Simulation summary

| crystal | symmetry | case | theory | remark | result |
|---|---|---|---|---|---|
| Ga2GeNi2 | P-3m1 | - | r²SCAN | - | formation enthalpy -0.30 eV atom⁻¹ |
| Nb2O5(001)/Ca2ZnN2(110) junction | - | - | r²SCAN+rVV10 | - | work of separation W_sep 1.74 J m-2; minimum interfacial distance 1.98 Å; interface dipole Δ 2.20 eV |
| Na2TiF6 | P-31m | on the lattice of Ag2TiF6 | PBEsol | - | bulk modulus 24 GPa |
| GeOS2Sr | P2_12_12_1 | - | r²SCAN | signs depend on the cell's orientation | second-order nonlinear coefficient d14 -0.78 pm/V |
| BaGa4Al3 | P4/mmm | - | r²SCAN | - | principal component of the electric field gradient at the barium site -1.06 ×10²¹ V/m²; EFG asymmetry (Ba) 0.00; Ba NQCC (absolute value) 6.05 MHz; highest-frequency Ba NQR line 3.03 MHz; principal component of the electric field gradient at the gallium site -4.91 ×10²¹ V/m²; EFG asymmetry (Ga) 0.01 |
| As12Ba14Sn3 | R3 | - | r²SCAN+rVV10 | - | G 21.7 GPa; tensile modulus 54.2 GPa; Poisson's ratio 0.25; density 5.41 g/cm3; K 35.9 GPa; universal elastic anisotropy index 0.13 |
| SrYZn4 | P6/mmm | - | r²SCAN | - | average Bader charge of Sr 1.38 e; average Bader charge of Y 1.57 e; average Bader charge of Zn -0.74 e |
| GePt2Si2 | P2_1/m | - | r²SCAN | - | plasma frequency ω_p 4.80 eV; √⟨v_F²⟩ 6.97 ×10⁵ m/s; ρλ 15.8 ×10⁻¹⁶ Ω m²; lowest plasma frequency ω_p 3.16 eV; maximum plasma frequency 5.49 eV; ρλ product along the best axis 12.3 ×10⁻¹⁶ Ω m² |